Calculated properties

r2SCAN meta-GGA gives ScFeCo2C (space group P4/mmm) a permittivity at 633 nm (ε1) of 8.3 and a permittivity at 633 nm (ε2) of 20.

r²SCAN+rVV10 gives Y5Te4Se (space group I4/mmm) a permittivity at 633 nm (ε1) of -1.6 and a permittivity at 633 nm (ε2) of 6.3.

r2SCAN meta-GGA gives PaRh3H (space group Pm-3m) a permittivity at 633 nm (ε1) of 9.0 and a permittivity at 633 nm (ε2) of 11.

r2SCAN meta-GGA gives SrLaNi2As2 (space group P-3m1) a permittivity at 633 nm (ε1) of 1.5 and a permittivity at 633 nm (ε2) of 14.

r2SCAN meta-GGA predicts that Pd3RhTe2 (space group Ibam) has a permittivity at 633 nm (ε1) of -5.7 and a permittivity at 633 nm (ε2) of 17.

r2SCAN meta-GGA gives RhCu3Ga3 (space group P63/m) a permittivity at 633 nm (ε1) of -2.9 and a permittivity at 633 nm (ε2) of 16.

r2SCAN meta-GGA predicts that LaAl4 (space group Imma) has a permittivity at 633 nm (ε1) of -10 and a permittivity at 633 nm (ε2) of 35.

r2SCAN meta-GGA predicts that Au2ZnGa (space group P4/mmm) has a permittivity at 633 nm (ε1) of -23 and a permittivity at 633 nm (ε2) of 18.

r2SCAN meta-GGA predicts that Ni6AlGe (space group P4/mmm) has a permittivity at 633 nm (ε1) of -13 and a permittivity at 633 nm (ε2) of 27.

r2SCAN meta-GGA predicts that Mg5Zn4Al4 (space group I4/m) has a permittivity at 633 nm (ε1) of -28 and a permittivity at 633 nm (ε2) of 27.

r2SCAN meta-GGA gives PtInGa3 (space group P21/m) a permittivity at 633 nm (ε1) of -14 and a permittivity at 633 nm (ε2) of 31.

r2SCAN meta-GGA predicts that HfNi3Pt4 (space group I4/mmm) has a permittivity at 633 nm (ε1) of -0.11 and a permittivity at 633 nm (ε2) of 21.

r²SCAN+rVV10 predicts that Y6Sb3As2Te (space group C2/m) has a permittivity at 633 nm (ε1) of 9.7 and a permittivity at 633 nm (ε2) of 10.

r2SCAN meta-GGA predicts that Cu8In3Sn (space group P3m1) has a permittivity at 633 nm (ε1) of -21 and a permittivity at 633 nm (ε2) of 21.

r2SCAN meta-GGA predicts that Sr2Ag3GaAl4 (space group P-4m2) has a permittivity at 633 nm (ε1) of -12 and a permittivity at 633 nm (ε2) of 22.

r2SCAN meta-GGA gives CaIn2 (space group P63/mmc) a permittivity at 633 nm (ε1) of 7.3 and a permittivity at 633 nm (ε2) of 65.